* FeAu2InO6 in C2/c, No. 15: r²SCAN+U magnitude of the Fe spin magnetic moment with spin-orbit coupling 3.98 μB
* MnGaIO6 in P-31c, No. 163: DFT-r2SCAN magnitude of the Mn spin magnetic moment with spin-orbit coupling 4.28 μB
* MnIr2Al3 in P4/mmm, No. 123: DFT-r2SCAN magnitude of the Mn spin magnetic moment with spin-orbit coupling 3.04 μB
* K2ReF7 in C2/c, No. 15: DFT-r2SCAN magnitude of the Re spin magnetic moment with spin-orbit coupling 0.96 μB
* Pb2NpO5 in Immm, No. 71: DFT-r2SCAN magnitude of the Np spin magnetic moment with spin-orbit coupling 0.96 μB
* K2TlUCl8 in P2/m, No. 10: r²SCAN+U magnitude of the U spin magnetic moment with spin-orbit coupling 1.03 μB, total spin moment (SOC included) 0.93 μB per formula unit
* Sr2YPuO6 in P21/c: DFT-r2SCAN magnitude of the Pu spin magnetic moment with spin-orbit coupling 2.55 μB
* Zn2FeSbO6 in R3, No. 146: r²SCAN+U magnitude of the Fe spin magnetic moment with spin-orbit coupling 4.00 μB
* NiH2I2 in C2/m: r²SCAN+U+rVV10 magnitude of the Ni spin magnetic moment with spin-orbit coupling 1.52 μB
* AuPuI6 in P-1: r²SCAN+rVV10 magnitude of the Pu spin magnetic moment with spin-orbit coupling 4.81 μB
* NpCo2Si2 in I4/mmm, No. 139: DFT-r2SCAN magnitude of the Np spin magnetic moment with spin-orbit coupling 3.27 μB
* WFe2Pt in I-4m2: DFT-r2SCAN magnitude of the W spin magnetic moment with spin-orbit coupling 0.60 μB, total spin moment (SOC included) 3.88 μB per formula unit
* YZrIrO6 in P-31c, No. 163: DFT-r2SCAN magnitude of the Ir spin magnetic moment with spin-orbit coupling 0.72 μB, magnitude of the O spin magnetic moment with spin-orbit coupling 0.10 μB
* ScHf2Fe4Ge4 in Immm, No. 71: DFT-r2SCAN magnitude of the Fe spin magnetic moment with spin-orbit coupling 2.37 μB
* Na3AmV2O8 in P2_1/c, No. 14: DFT-r2SCAN magnitude of the Am spin magnetic moment with spin-orbit coupling 5.19 μB
* Ti2FeNiBi2 in I-42d: DFT-r2SCAN magnitude of the Ti spin magnetic moment with spin-orbit coupling 0.64 μB, magnitude of the Fe spin magnetic moment with spin-orbit coupling 1.57 μB
* Li3PuSb2 in P-3m1, No. 164: DFT-r2SCAN magnitude of the Pu spin magnetic moment with spin-orbit coupling 4.85 μB
* La21Fe8Sn7C12 in Fm-3m, No. 225: DFT-r2SCAN magnitude of the Fe spin magnetic moment with spin-orbit coupling 1.79 μB
* WMnCo2 in Fm-3m, No. 225: DFT-r2SCAN magnitude of the Mn spin magnetic moment with spin-orbit coupling 3.52 μB, magnitude of the Co spin magnetic moment with spin-orbit coupling 1.60 μB, total spin moment (SOC included) 6.67 μB per formula unit
* SrCa2PuO6 in R3: DFT-r2SCAN magnitude of the Pu spin magnetic moment with spin-orbit coupling 1.88 μB, total spin moment (SOC included) 1.88 μB per formula unit
* La2NpO6 in C2/m: r²SCAN+U magnitude of the Np spin magnetic moment with spin-orbit coupling 0.92 μB, total spin moment (SOC included) 0.95 μB per formula unit
* AgAuBr3 in P-1, No. 2: r²SCAN+rVV10 magnitude of the Au spin magnetic moment with spin-orbit coupling 0.19 μB
* Fr3MoF6 in Fm-3m, No. 225: r²SCAN+U magnitude of the Mo spin magnetic moment with spin-orbit coupling 1.75 μB, total spin moment (SOC included) 3.00 μB per formula unit
* Np2AsSe in P4/mmm, No. 123: DFT-r2SCAN magnitude of the Np spin magnetic moment with spin-orbit coupling 3.58 μB, total spin moment (SOC included) 7.93 μB per formula unit
* Tl2UTe3O12 in R-3m, No. 166: DFT-r2SCAN magnitude of the U spin magnetic moment with spin-orbit coupling 0.87 μB
* Ta3Nb4Mn in P4/mmm, No. 123: DFT-r2SCAN magnitude of the Mn spin magnetic moment with spin-orbit coupling 2.85 μB
* RbPbMoF6 in Imma, No. 74: r²SCAN+U magnitude of the Mo spin magnetic moment with spin-orbit coupling 1.71 μB, total spin moment (SOC included) 3.00 μB per formula unit
* La2Np2O7 in Fd-3m, No. 227: DFT-r2SCAN magnitude of the Np spin magnetic moment with spin-orbit coupling 2.46 μB, total spin moment (SOC included) 5.71 μB per formula unit
* K2NpPuS4 in P2/m: r²SCAN+rVV10 magnitude of the Np spin magnetic moment with spin-orbit coupling 3.50 μB, magnitude of the Pu spin magnetic moment with spin-orbit coupling 4.61 μB, total spin moment (SOC included) 8.73 μB per formula unit
* Na3Ca2ReO6 in C2/m, No. 12: DFT-r2SCAN magnitude of the Re spin magnetic moment with spin-orbit coupling 0.89 μB
* Cs3NpSe4 in Cmmm: r²SCAN+rVV10 magnitude of the Np spin magnetic moment with spin-orbit coupling 2.38 μB
* Hf2Cr3Si4 in P2_1/c, No. 14: DFT-r2SCAN magnitude of the Cr spin magnetic moment with spin-orbit coupling 1.56 μB